1. NbAl12 [Im-3]: DFT-r2SCAN lightness (L*) 87, a* (CIELAB colour) 1, b* coordinate in CIELAB colour space -1, C* value in CIELAB color space 1
2. BaZn2GaSn [I4mm]: DFT-r2SCAN lightness (L*) 78, a* (CIELAB colour) -2, b* coordinate in CIELAB colour space -3, C* value in CIELAB color space 4
3. VCrRuSi [F-43m]: DFT-r2SCAN lightness (L*) 80, a* (CIELAB colour) -2, b* coordinate in CIELAB colour space -3, C* value in CIELAB color space 4
4. Sc6MgSn [P4/mmm]: DFT-r2SCAN lightness (L*) 75, a* (CIELAB colour) 4, b* coordinate in CIELAB colour space 7, C* value in CIELAB color space 8